First-principles data

Calculations on LaPdSb (No. 194) with r²SCAN+rVV10 yield a net magnetic moment of 0.00 μB/atom. With r²SCAN+rVV10, we obtain for Tl4CdBr6 (No. 229) a net magnetic moment of 0.00 μB/atom. Calculations on AuCu3-type UIr3 with DFT (PBE) yield a net magnetic moment of 0.00 μB/atom. Calculations on sodium hexafluorophosphate (NaPF6) (No. 146) with DFT (r2SCAN) yield a net magnetic moment of 0.00 μB/atom. Calculations on Ba2CuOsO6 (No. 139) with DFT (r2SCAN) yield a net magnetic moment of 0.26 μB/atom. Calculations on CsTi2BrCl4 (No. 65) with r²SCAN+U+rVV10 yield a net magnetic moment of 0.00 μB/atom. Calculations on Tl2Pb2BeO4 (No. 5) with DFT (r2SCAN) yield a net magnetic moment of 0.00 μB/atom. With DFT (r2SCAN), we obtain for NaSmTiO4 (P4/nmm) (remark: 4f moments left out) a net magnetic moment of 0.00 μB/atom. Calculations on Rb3Mn2AuF12 (Pmm2) with r²SCAN+U yield a net magnetic moment of 0.33 μB/atom. With DFT (r2SCAN), we obtain for NaPd2 (No. 227) a net magnetic moment of 0.00 μB/atom. With DFT (PBEsol), we obtain for ZrNiBe4 (No. 187) a net magnetic moment of 0.00 μB/atom. Calculations on Rh4SbTe7 (No. 156) with optB86b-vdW yield a net magnetic moment of 0.00 μB/atom.